- ordered Sn₀.₂₅Si₀.₇₅O₂ (space group C2, no. 5), at 5 GPa: r²SCAN calculated band gap 3.94 eV
- Rb2KFeF5 (space group Fmmm): r2SCAN+U largest atomic moment 3.46 μB, magnetisation 0.00 T, lead of parallel spins over the best other order -27 meV per magnetic atom
- Cs₃SbBr₆ (space group Fm3̄m, no. 225): r2SCAN+rVV10 volume 45.1 Å³ per atom
- Li₂GeAs₂ (space group C2/c, no. 15): HSE06 calculated band gap 0.44 eV
- Heusler HfPd₂Al (space group Fm3̄m, no. 225): GGA-PBEsol (remark: without LO-TO splitting) top optical phonon 242 cm⁻¹
- B₂NP (space group P3m1, no. 156): PET-OMat-S (machine-learned potential) lowest optical phonon at the zone centre (negative if imaginary) 269.9 cm⁻¹, mean lattice thermal conductivity at 300 K 39.85 W/(m K), lattice thermal conductivity across the c axis at 300 K 35.29 W/(m K), lattice thermal conductivity along the c axis at 300 K 48.97 W/(m K), mean lattice thermal conductivity at 300 K with a single isotope of each element 41.08 W/(m K)
- Cu₄Zn₃Ge (space group Im3̄m, no. 229): r²SCAN density 8.50 g/cm³, cohesive energy 3.00 eV/atom, states at Fermi level 0.215 per eV per atom
- CuAlSeS (space group I2₁2₁2₁, no. 24): HSE06 calculated least direct gap 2.63 eV
- L12 TiPd₃: PET-OMat-S (machine-learned potential) (remark: without LO-TO splitting) top optical phonon 205 cm⁻¹
- RhCoPt₂ (space group C2/m, no. 12), uniaxial [001] strain of -2%: GGA-PBE net moment 0.78 μB per atom
- InScO₃ (100) (space group C2/m, no. 12), 17.2 Å slab: LDA (remark: doubtful: it includes the strain energy of another functional's geometry) surface energy 1.22 J/m²
- Sr₃Ti₃O₆(BO₃)₂ (space group P6̄2m, no. 189): r²SCAN calculated least direct gap 2.80 eV
- HoLuS3 (space group R32): r2SCAN+rVV10 density 5.77 g/cm³
- half-Heusler NbFeBi (space group F-43m): r²SCAN density 10.75 g/cm³, energy above competing phases 197 meV/atom, cohesive energy 4.30 eV/atom
- Si: silicon with 1 N and 2 S added, and 4 Si removed, in charge state +1, structure 315e87: PBEsol energy from the start -1.15 eV
- BaFe₂Se₂S₂ (space group Cm, no. 8): r2SCAN linear response magnon bandwidth by linear response 245 meV, Curie-Weiss temperature by linear response -2281 K, magnon speed by linear response 106.8 km/s